Computed values

Within LDA, In2NP (P-6m2, #187) is found to have a cell volume V (Z = 1) of 81.31 Å³.

Within GGA-PBEsol, TiSiAs2O (Cm) is found to have a volume of the conventional unit cell (Z = 2) of 171.4 Å³ and a volume per atom of 17.14 Å³.